Calculated properties

| crystal | symmetry | system | theory | remark | result |
|---|---|---|---|---|---|
| Rb2CdPb | Cmcm | - | DFT (r2SCAN) | - | calculated energy gap 0.30 eV |
| Mn3Co4Ga | I4/mmm | (100) surface, 6.0 Å film | r2SCAN+rVV10 | doubtful: it includes the strain energy of another functional's geometry | surface energy per unit area 2.51 J m-2 |
| BaSr2LaO4 | Cm | - | DFT (r2SCAN) | - | formation energy -2.92 eV per atom |
| GdKFr₂F₆ | P1̄, No. 2 | - | DFT (r2SCAN) | - | energy above the hull (EAH) 0.0 meV atom⁻¹; ρ 5.72 g cm⁻³; formation energy with SOC -3.518 eV per atom |
| PtPd₃LaB | P6/mmm, No. 191 | - | DFT (r2SCAN) | - | plasma energy ħω_p 3.77 eV; r.m.s. Fermi speed 5.70 ×10⁵ m/s; resistivity–mean free path product (ρλ) 21.7 ×10⁻¹⁶ Ω m²; smallest principal plasma frequency 2.19 eV; ħω_p (max) 5.74 eV; ρλ product along the best axis 10.3 ×10⁻¹⁶ Ω m² |
| Rb3Tl3CaBr8 | R-3m | - | r2SCAN+rVV10 | - | energy above the hull (EAH) 41 meV atom⁻¹; cohesive energy 3.19 eV per atom; ρ 4.32 g cm⁻³; formation energy with SOC -1.578 eV per atom |
| Cr₆WV₂ | R3̄, No. 148 | - | DFT (r2SCAN) | - | formation energy 0.08 eV per atom |
| SnFeMnV | F4̄3m, No. 216 | - | DFT (PBEsol) | - | formation energy -0.10 eV per atom |
| CoPd3 | Pm-3m | - | DFT (r2SCAN) | - | log-log slope of magnetic moment versus volume 0.27; bulk modulus −V(∂P/∂V) 182 GPa |
| chromium monogermanide | P2₁3, No. 198 | - | DFT (r2SCAN) | - | density of states at the Fermi level 0.36 per eV per atom |
| CrPSe₃S | C2/m, No. 12 | at 300 K | r2SCAN+rVV10 | - | lattice thermal conductivity κ_L 4.3 W/mK; lattice thermal conductivity κ_l in the absence of isotopic disorder 4.4 W/mK; κ_lat (grain size 100 nm) 2.5 W/mK; lattice component of thermal diffusivity 2.7 mm²/s; isochoric volumetric heat capacity 1.61 MJ/(m³ K); heat-capacity-weighted relative anharmonic linewidth (% of phonon frequency) 0.90 |
| Cu₄Pd | I4/m, No. 87 | +2.25% uniaxial strain along [001], other dimensions held | hybrid DFT (HSE06) | - | calculated energy gap 0.00 eV |
| wurtzite ZnO | P63mc | interstitial Na | DD-RSH-CAM | - | (+1/0) level relative to the valence band maximum 3.89 eV; (+1/0) level's depth below the conduction band minimum 0.03 eV |
| Mo₂W₂V₇ | C2/m, No. 12 | - | DFT (r2SCAN) | - | J_s 0.12 T; spin polarization P at the Fermi energy -25 % |
| film of KDyS₂ (101̄4) [R3̄m] on barium stannate (110) [Pm3̄m], lattice match 4 | - | - | r2SCAN+rVV10 | - | work of separation (WoS) 0.829 J m-2; shortest nearest-neighbor distance across the interface 2.22 Å; interface dipole -0.0263 eV |
| BiZnBa₂As | P2₁/m, No. 11 | - | r2SCAN shifted to the HSE06 gap + spin-orbit coupling | - | refractive index at 589 nm for light polarized along b 2.90; refractive index along the c axis at 589 nm 3.34; n(589 nm) for E ⊥ bc 3.72 |